DFT results

## orthorhombic AlVFeO₄ in Imma
DFT-r2SCAN results
magnetic moment: 2.00 μB per formula unit

## hexagonal TaC in P6₃/mmc
DFT-PBEsol results
magnetic moment: 0.00 μB per formula unit

## tetragonal Ni₆FeHf in P4/mmm
DFT-PBEsol results
remark: another spin order may be lower
magnetic moment: 4.72 μB per formula unit

## hexagonal Ag₂Ti in P6/mmm
r2SCAN+D4 results
magnetic moment: 0.00 μB per formula unit

## orthorhombic V₃SiC in Cmcm
DFT-r2SCAN results
magnetic moment: 0.00 μB per formula unit

## hexagonal MoVLiN₃ in P6₃mc
DFT-r2SCAN results
remark: the magnetic order is undecided
magnetic moment: 0.00 μB per formula unit

## spinel Cr₂CdSe₄
revTPSS results
magnetic moment: 6.00 μB per formula unit

## Ba3CrS5 in I4/mcm
DFT-PBE results
magnetic moment: 0.00 μB per formula unit

## trigonal Ni₂CaP₂O₈ in P3̄
DFT-r2SCAN results
magnetic moment: 0.00 μB per formula unit

## Zr5Sn3 in P63/mcm
DFT-r2SCAN results
magnetic moment: 0.00 μB per formula unit

## trigonal CrTiSb₂ in P3̄m1
DFT-PBEsol results
remark: another spin order may be lower
magnetic moment: 1.90 μB per formula unit

## tetragonal GaCo₄Ni₃ in P4/mmm
r2SCAN+SOC results
remark: another spin order may be lower
magnetic moment: 8.74 μB per formula unit